DFT results

RhCo₆Pt (P4/mmm), -4.5% biaxial strain in (100), no Poisson relaxation
functional: PBEsol
mean distance to the nearest neighbour: 2.421 Å
shortest distance from Rh to its first shell of neighbours: 2.411 Å
longest distance from Rh to its first shell of neighbours: 2.489 Å

NiRh₂InB (P4/mmm)
functional: r²SCAN
volume: 13.1 Å³/atom